Task: estimate the r2SCAN result for orthorhombic Sc₂MgIn (space group Cmcm, no. 63).
Answer: ħω_p 2.24 eV, Fermi velocity vF (rms) 2.69 ×10⁵ m/s, bulk resistivity × electron mean free path 30.0 ×10⁻¹⁶ Ω m², minimum plasma frequency 2.17 eV, highest plasma frequency ωp in any direction 2.35 eV and ρλ product along the best axis 27.0 ×10⁻¹⁶ Ω m²

Q: What does r2SCAN give for tetragonal TcRh₆Sn (space group P4/mmm, no. 123)?
A: The ħω_p is 4.79 eV, the Fermi velocity vF (rms) is 4.42 ×10⁵ m/s, the bulk resistivity × electron mean free path is 9.87 ×10⁻¹⁶ Ω m², the minimum plasma frequency is 3.52 eV, the highest plasma frequency ωp in any direction is 5.32 eV and the ρλ product along the best axis is 8.00 ×10⁻¹⁶ Ω m².

Task: estimate the r2SCAN result for monoclinic Sc₂WC₂ (space group C2/c, no. 15).
Answer: ħω_p 3.02 eV, Fermi velocity vF (rms) 3.54 ×10⁵ m/s, bulk resistivity × electron mean free path 20.2 ×10⁻¹⁶ Ω m², minimum plasma frequency 2.77 eV, highest plasma frequency ωp in any direction 3.35 eV and ρλ product along the best axis 16.4 ×10⁻¹⁶ Ω m²

Q: What does r2SCAN give for orthorhombic Sc₃Mg₂In₃ (space group Immm, no. 71)?
A: The ħω_p is 2.73 eV, the Fermi velocity vF (rms) is 3.48 ×10⁵ m/s, the bulk resistivity × electron mean free path is 24.3 ×10⁻¹⁶ Ω m², the minimum plasma frequency is 2.50 eV, the highest plasma frequency ωp in any direction is 3.12 eV and the ρλ product along the best axis is 18.1 ×10⁻¹⁶ Ω m².